Simulation summary

Compound  Space group  Theory  D_calc [g/cm3]  Energy relative to competing phases [meV/atom]  Energy of cohesion [eV/atom]  N(EF) [per eV per atom]
tetragonal Fe2Ga2Ge3  P4/nmm  r2SCAN meta-GGA  6.86  144  3.73  0.31